DFT results

## Cu2Ge(PO4)2(OH)2·4H2O (P21/c)
r2SCAN results
√⟨u_a²⟩ of O at 298 K: 0.106 Å
rms displacement u_rms of O along [010] at T = 298 K: 0.124 Å
O c-axis RMS displacement at 298 K: 0.112 Å

## Ba₂CuP₂O₈ (C2/m)
r2SCAN results
absolute value of the nuclear quadrupole coupling constant of copper: 35.2 MHz
highest-frequency Cu NQR line: 17.6 MHz
EFG tensor eigenvalue Vzz for P: -1.86 ×10²¹ V/m²
(Vxx − Vyy)/Vzz at the P site: 0.89